Simulation summary

Compound, Symmetry, Method, Total spin moment [μB per formula unit]
Ta7Nb12N20, P-6m2, GGA-PBEsol, 0.00
orthorhombic AlIn5Sc6, Cmmm, r²SCAN, 0.00
orthorhombic LiS2Sc, Pmmn, r2SCAN+rVV10, 0.00
B2 HfNi, Pm-3m, GGA-PBE, 0.00